| Compound | Space group | Method | Volume-specific absorption cross-section σ_abs/V of a small sphere in H₂O (400–700 nm) [μm²/μm³] | Volume-specific absorption cross-section σ_abs/V of a small sphere in H₂O (700–1350 nm) [μm²/μm³] |
|---|---|---|---|---|
| Pd₁₅Mg₄Ca | P4/mmm | r2SCAN | 18 | 5.6 |
| Zn₅TaZr₆ | Immm | r2SCAN | 12 | 4.6 |